tetragonal MgHg4Te5 (I-4), temperature: 300, mass of: Mg, mass: 200.6
functional: Boltzmann equation in the hybrid HSE06, with Mg's mass set to 200.6
direction-averaged lattice thermal conductivity κ_lat at room temperature from the HSE06 phonon BTE with one element's atomic mass altered: 1.22 W m⁻¹ K⁻¹
largest principal value of the HSE06 BTE lattice thermal conductivity tensor at room temperature after mass substitution on one element: 1.25 W m⁻¹ K⁻¹
lowest directional κL at room temperature from the HSE06 phonon Boltzmann transport equation with one element's mass modified: 1.17 W m⁻¹ K⁻¹
κph along the most conductive direction divided by κph along the least conductive at room temperature (Peierls–Boltzmann equation, HSE06, one element's mass artificially changed): 1.06
HSE06-BTE mean phonon thermal conductivity κph at room temperature with no isotope disorder and the mass of one element substituted: 1.22 W m⁻¹ K⁻¹
mean relative phonon linewidth at room temperature (BTE, HSE06, one element's mass changed): 4.58 %